| Formula | Space group | System | Method | Remark | Result |
|---|---|---|---|---|---|
| BaAu3Al2 | Cmcm | - | r2SCAN | - | worst-axis ρ_0λ 30.0 ×10⁻¹⁶ Ω m² |
| ordered KMg0.5Zn0.5P | Ibam | - | r2SCAN | - | energy spacing of the two uppermost valence bands 0.00 eV |
| Cd2HgZnTe4 | P-42m | Mn substituting for Zn, 1 in 4 | r²SCAN+rVV10 | - | total spin moment per cell 5 Bohr magnetons; largest on-site spin moment 4.484 Bohr magnetons |
| ZrN/InAlP2 (001) interface | - | - | r²SCAN with HSE06 band edges | this method failed a lab check: a barrier's change between two contacts on one III–V crystal; this method failed a lab check: a barrier's change between two nitrides or other such compounds on Si or Ge | electron injection barrier 0.96 eV; hole injection barrier 1.27 eV |